Computed values

According to r2SCAN shifted to the HSE06 gap, Cs2Mo7O22 [C2/c] has a static index of refraction (electronic only) of 2.07, a high-frequency dielectric constant of 4.27, a refractive index at a wavelength of 589 nm of 2.13, an optical anisotropy Δn in the long-wavelength limit of 0.071, an optical birefringence at 589 nm of 0.076 and an Abbe number of 23.

At the DFT-HSE06 level, the (001) surface plane of C<sub>2</sub>H<sub>8</sub>Cl<sub>2</sub>CuN<sub>4</sub> [C2/c, no. 15] (H (out of H<sub>3</sub>N) termination above half a plane of H, half a plane of C<sub>2</sub>H<sub>4</sub>, half a plane of H, CN, Cl, H<sub>2</sub>N (out of H<sub>3</sub>N) and HN, from the bulk band edges) shows a surface ionisation energy of 6.47 eV.

According to DFT-r2SCAN, Ag<sub>3</sub>GeF<sub>7</sub> [R3m, no. 160] (uniaxial strain ε = +3% along [11-20]) has a calculated smallest valence-to-conduction band gap at the same k-point of 1.183 eV.

At the r2SCAN+rVV10 level, Sr<sub>3</sub>GeBr<sub>2</sub> [Immm, no. 71] shows an electron density-of-states effective mass of 0.45 m0, a conduction band effective density of states N<sub>c</sub> at 300 K of 7.6e+18 cm⁻³, an energy difference between the first and second conduction bands of 0.72 eV, a hole effective mass of 0.37 m0, a DOS effective mass m*<sub>DOS</sub> (holes) of 0.70 m0 and a hole effective density of states (Nv) at 300 K of 1.5e+19 cm⁻³.

According to MACE-MPA-0 (machine-learned potential), FeGaO<sub>4</sub> [P2<sub>1</sub>/c, no. 14] (remark: not the ground state) has a lowest optical phonon frequency at Γ (imaginary shown as negative) of 109.7 cm⁻¹.

At the DFT-r2SCAN level, the (11-20) surface plane of HfNiGe [P6<sub>3</sub>mc, no. 186] (d<sub>slab</sub> = 8.1 Å) shows a workfunction of 4.30 eV.

At the PET-MAD-S 1.6 (machine-learned potential) level, Ba<sub>2</sub>N<sub>2</sub>F [C2/c, no. 15] (+2% (001) biaxial strain, out-of-plane dimension fixed) (remark: without LO-TO splitting) shows an ω<sub>max</sub>(Γ) of 1293 cm⁻¹.

At the DFT-r2SCAN level, the (021) surface plane of La<sub>3</sub>PdCu<sub>3</sub> [Cmcm, no. 63] shows a workfunction of 2.68 eV.